1. Ca3Ga2P4 in C2/c, interstitial P: r2SCAN with HSE06 band edges (remark: further charges may be stable) zero-phonon transition energy for electron capture by the q = +1 defect 1.21 eV, lattice reorganization energy λ (e⁻ capture, initial q = +1) 0.72 eV, emission peak energy for radiative electron capture in charge state +1 0.49 eV, emission FWHM at 300 K for electron capture in charge state +1 0.47 eV
2. rhombohedral SrZr₄(PO₄)₆ in R-3, (10-14)-oriented surface, O termination above ZrO, from the bulk band edges: DFT-HSE06 surface EA 1.96 eV
3. rhombohedral SrFe₁₂B₆ in R-3m: DFT-r2SCAN density of states at the Fermi level 0.51 per eV per atom
4. Ni₂Si(001) with an In(001) overlayer: r2SCAN+rVV10 work of separation 2.40 J/m^2, shortest nearest-neighbour distance across the interface 2.53 Å, V_CPD -0.65 eV
5. tetragonal NaYTe₄ in P4/nbm: r2SCAN+rVV10 density 5.65 g/cm^3, decomposition energy (negative if stable) 29 meV per atom, atomisation energy per atom 3.59 eV/atom
6. rhombohedral Ga₃Al₂N₄P in R3m: PET-OMAD-S (machine-learned potential) arithmetic mean of the Voigt and Reuss shear moduli 77.41 GPa, Young's modulus E in the Hill approximation 198.8 GPa, C11 258.3 GPa, C12 100.9 GPa, C13 84.83 GPa, C33 326.3 GPa
7. orthorhombic Pd₈Ga₂Sn in Immm: DFT-r2SCAN density of states at the Fermi level 0.32 per eV per atom
8. monoclinic dilead trioxide (Pb₂O₃) in P2₁/c, uniaxially strained by +1% along [100]: DFT-PBEsol computed band gap 1.10 eV
9. WTeSe/GaS bilayer: r2SCAN+rVV10 E_bind 14.87 meV/Å^2, interfacial distance 3.517 Å, interfacial dipole shift 0.044 eV
10. cubic LiPd₇ in Fm-3m: DFT-r2SCAN (remark: the magnetic order is undecided) maximum local moment m_max 0.25 μB, μ_0M 0.16 T, abs(P(E_F)) 21 %, energy by which FM order is favored over the best competing order 2 meV per magnetic atom
11. monoclinic SbTe₃ in C2/m: r2SCAN+rVV10 L* 97, CIELAB a* (+ red, − green) 0.00, color parameter b* 1, chroma C* 1
12. trigonal YMgPt₂Ga₂ in P-3m1: DFT-r2SCAN reflection dip wavelength λ_dip 470 nm, reflectivity at the dip 35 %
13. hexagonal Ti₂NbC₃ in P6₃/mmc: DFT-r2SCAN ΔH_f -0.85 eV/atom
14. monoclinic La₂MnC₂ in C2/m: DFT-r2SCAN shear elastic modulus 36.9 GPa, elastic modulus 95.6 GPa, Poisson's ratio ν 0.30, density 6.50 g/cm^3, incompressibility K 76.9 GPa, universal anisotropy index A^U 0.81
15. Cu₂CdSiSe₄(110) with a hexagonal GaN(10-10) overlayer: r2SCAN+rVV10 work of separation 0.724 J/m^2, shortest nearest-neighbour distance across the interface 1.94 Å, interface dipole (ID) -0.472 eV
16. hexagonal hafnium(IV) telluride (HfTe₂) in P6₃mc: r2SCAN+rVV10 average Bader volume of Hf 14.8 Å³, average Bader volume of Te 39.6 Å³